{"formula": "LaBO3", "sg": "Pnma", "xc": "HSE06+D3", "theoretical minimum direct band gap [eV]": 6.84, "theoretical density [g/cm^3]": 5.46, "formation energy ΔE_cp relative to the most competing phases [meV/atom]": -53, "observed": "LaBO3 (high-temperature monoclinic, P21/m): density = 5.12 g/cm³ (X-ray density)"}
{"formula": "Zr2Ir3CuSi4", "sg": "P-4m2, #115", "xc": "HSEsol", "volume [Å³ per atom]": 15}
{"formula": "Sc2CoZn", "sg": "P4/mmm, #123", "xc": "r2SCAN meta-GGA", "CIE 1976 lightness": 72, "CIELAB a* (+ red, − green)": -2, "yellowness (b*)": 2, "CIE 1976 a,b chroma": 3}
{"formula": "Na3Sr3GaP4", "sg": "P6_3mc, #186", "xc": "r2SCAN+rVV10", "vibrational contribution to the free energy at 50 K [meV/atom]": 30, "vibrational contribution to the free energy at 100 K [meV/atom]": 26, "vibrational contribution to the free energy at 200 K [meV/atom]": 7, "vibrational contribution to the free energy at 298 K [meV/atom]": -23, "vibrational contribution to the free energy at 600 K [meV/atom]": -158, "vibrational contribution to the free energy at 1000 K [meV/atom]": -397}
{"formula": "Cs2NaTmBr6", "sg": "Fm-3m, #225", "xc": "HSE06 hybrid DFT", "remark": "4f levels left out", "theoretical minimum direct band gap [eV]": 5.68}
{"formula": "TlEuMnS3", "sg": "P2_1/m, #11", "xc": "r2SCAN meta-GGA", "average atomic basin volume of thallium from Bader analysis [Å^3]": 30.8, "average atomic basin volume of europium from Bader analysis [Å^3]": 19.2, "average atomic basin volume of manganese from Bader analysis [Å^3]": 11.1, "average atomic basin volume of sulfur from Bader analysis [Å^3]": 27.4}
{"formula": "BaSrCu2Sb2", "sg": "P-3m1, #164", "xc": "r2SCAN+rVV10", "Sr NQCC (absolute value) [MHz]": 6.59, "position of the highest-frequency peak in the strontium NQR spectrum [MHz]": 1.10, "Cu-site V_zz [×10²¹ V/m²]": 8.63, "(V_xx − V_yy)/V_zz at the Cu site": 0.00, "Cu NQCC (absolute value) [MHz]": 45.9, "position of the highest-frequency peak in the copper NQR spectrum [MHz]": 22.9}
{"formula": "Sc3Mg3Pd2", "sg": "P-62m, #189", "xc": "r2SCAN meta-GGA", "density of electronic states at ε_F [per eV per atom]": 0.63}
{"formula": "pyrite-type NiSe2", "sg": "Pa-3", "xc": "r2SCAN shifted to the HSE06 gap", "zero-frequency electronic refractive index": 3.67, "high-frequency dielectric constant": 13.5, "refractive index n (λ = 589 nm)": 4.52, "energy at which direct absorption first reaches 1 per micrometre [eV]": 1.62, "theoretical absorption threshold measured from the band-gap energy [eV]": 0.01, "energy at which direct absorption first reaches 10 per micrometre [eV]": 1.71}
{"formula": "L12 Cu3Au", "sg": "Pm-3m", "case": "(110) surface, ending in half a plane of Cu over CuAu", "xc": "r2SCAN meta-GGA", "electron work function [eV]": 4.6}
{"formula": "WPtGa4", "sg": "F222", "xc": "r2SCAN meta-GGA", "shear modulus G [GPa]": 82, "tensile modulus [GPa]": 211}
{"formula": "LaMnRuGe2", "sg": "I-4m2, #119", "xc": "r2SCAN meta-GGA", "La-site V_zz [×10²¹ V/m²]": -6.31, "(V_xx − V_yy)/V_zz at the La site": 0.00, "La NQCC (absolute value) [MHz]": 31.5, "position of the highest-frequency peak in the lanthanum NQR spectrum [MHz]": 6.74, "Mn-site V_zz [×10²¹ V/m²]": 1.69, "(V_xx − V_yy)/V_zz at the Mn site": 0.00}
{"formula": "Ba4Mn3ScO12", "sg": "R-3m, #166", "xc": "r2SCAN meta-GGA", "E_form [eV atom⁻¹]": -2.8}
{"formula": "La2TeI2", "sg": "R-3m, #166", "xc": "r2SCAN+rVV10", "volume-specific absorption cross-section σ_abs/V of a small sphere in H₂O (400–700 nm) [μm²/μm³]": 20, "volume-specific absorption cross-section σ_abs/V of a small sphere in H₂O (700–1350 nm) [μm²/μm³]": 18}
{"formula": "Ti2PdN", "sg": "Cmcm, #63", "xc": "r2SCAN meta-GGA", "volume-specific absorption cross-section σ_abs/V of a small sphere in H₂O (400–700 nm) [μm²/μm³]": 14, "volume-specific absorption cross-section σ_abs/V of a small sphere in H₂O (700–1350 nm) [μm²/μm³]": 4.4}
{"formula": "Ti3Te2", "sg": "I4/mmm, #139", "xc": "PBEsol+DMFT at 600 K with a fixed double counting", "minimum of the magnetic-ion character at the VBM and at the CBM (DMFT, 0 if gapless or if the gap is set by a wide band) [%]": 0.00}
{"formula": "Au3In", "sg": "Pmm2, #25", "case": "on the lattice of Au3Ag", "xc": "r2SCAN meta-GGA", "EPC constant λ": 0.480, "conduction-electron mean free path at room temperature [nm]": 11.57}
{"formula": "VS3O9", "sg": "Cc, #9", "xc": "r2SCAN+U shifted to the HSE06 gap", "energy at which direct absorption first reaches 10 per micrometre [eV]": 1.58}
{"formula": "MgFeSnF6", "sg": "C2, #5", "xc": "r2SCAN+U", "elastic constant C46 [GPa]": 10.0}
{"formula": "Gd3AlVS7", "sg": "P6_3, #173", "case": "at 600 K", "xc": "r2SCAN meta-GGA", "phonon frequency below which 50% of the heat is carried for a grain size of 100 nm [1/cm]": 41, "phonon frequency below which 90% of the heat is carried for a grain size of 100 nm [1/cm]": 143}
{"formula": "Co3V2O8", "sg": "Cmc2_1, #36", "case": "(110) surface, O-terminated, with a half layer of O and CoVO beneath", "xc": "r2SCAN+U", "energy of occupied surface states above the valence band maximum [eV]": 0.24, "isotropic part of the surface stress tensor (positive for tension) [N/m]": 0.6}
{"formula": "perovskite MnVO3", "sg": "Pnma", "xc": "r2SCAN+U", "volume [Å³ per atom]": 10}
{"formula": "NbFeP", "sg": "Pnma, #62", "xc": "r2SCAN meta-GGA", "resistivity–mean free path product along the worst axis [×10⁻¹⁶ Ω m²]": 49.8}
{"formula": "Ca3Th2UN6", "sg": "C2/m", "xc": "r2SCAN meta-GGA", "PDOS(E_F) of calcium 3d orbitals per eV per atom of Ca": 0.35, "PDOS(E_F) of thorium 6d orbitals per eV per atom of Th": 0.53, "PDOS(E_F) of thorium 5f orbitals per eV per atom of Th": 0.088, "PDOS(E_F) of uranium 6d orbitals per eV per atom of U": 0.15, "PDOS(E_F) of uranium 5f orbitals per eV per atom of U": 1.24, "PDOS(E_F) of nitrogen 2p orbitals per eV per atom of N": 0.033}